With r²SCAN+rVV10, we obtain for Ia-3 La2O3(110) on P-4m2 AlInP2(112) [zincblende (110)] an interfacial work of separation of 1.65 J m⁻², a minimum interfacial distance of 1.77 Å and an interface dipole potential step ΔV of -3.03 eV.